Crystal & Space group & Method & Site magnetic moment (max.) [μB] & Magnetic energy difference ΔE = E_other − E_FM (lowest-energy other order) [meV per magnetic atom] \\
\hline
CoSn2O2F3 & P21/c & r2SCAN+U+rVV10 & 2.64 & -13 \\